LaSc2NO2 in P-3m1; DFT (r2SCAN); unit-cell volume (Z = 1) 77.41 Å³
In2Sc3Te6 in C2/m; PET-OMat-S (machine-learned potential); unit cell volume (22 atoms) 706.0 Å³
Pd3Ru3Si4Ta2 in I4/mmm; HISS; conventional cell volume 327.9 Å³; number of atoms in the cell 24
NaO4ScSn in Pmc21; r²SCAN+rVV10; unit-cell volume 330.1 Å³; number of atoms in the cell 28
Ca2FeO8PtSr2 in Amm2; CHGNet 0.3.0 (machine-learned potential); unit cell volume 379.6 Å³; number of formula units Z 2
Cr9Ta4 in R-3m; DFT (r2SCAN); conventional cell volume (hexagonal axes) 533.5 Å³; number of atoms in the cell 39; volume per atom 13.68 Å³
HfSeTe5Ti2 in Cc; r²SCAN+D3(BJ); cell volume V 990.3 Å³; number of atoms in the cell 36
CoCu3Pt2 in Pmmm; EAM (force field); unit cell volume 73.75 Å³; number of atoms in the cell 6
Mg2NiPd in Fm-3m; MS2; unit cell volume (16 atoms) 234.0 Å³
H3Mo2Re2 in Pbam; DFT (r2SCAN); volume of the conventional unit cell (Z = 2) 131.6 Å³
Ba2RuSnO6 in Fm-3m; DFT (PBEsol); volume of the conventional unit cell 535.1 Å³; number of atoms in the cell 40; volume per atom 13.38 Å³
ordered Al0.25In0.75P in P-43m; CHGNet 0.3.0 (machine-learned potential); cell volume V 195.9 Å³; number of atoms in the cell 8
SSeW in P-3m1; DFT-LDA; cell volume V (Z = 2) 109.4 Å³
LiDyO2 in Pnma; DFT (r2SCAN); volume of the conventional unit cell 197.9 Å³; number of formula units Z 4
AsSb2Te2 in C2/m; r²SCAN+D3(BJ); volume of the conventional unit cell (Z = 4) 607.4 Å³
HfPtSTe5Zr in Cm; r²SCAN+rVV10; unit cell volume (18 atoms) 511.7 Å³